Simulation summary

| compound | space group | functional | total magnetic moment [μB/formula unit] |
|---|---|---|---|
| SrThP2 | R-3m | r²SCAN+rVV10 | 0.00 |
| monoclinic CrO6SrTe | C2, monoclinic | r²SCAN+U | 0.00 |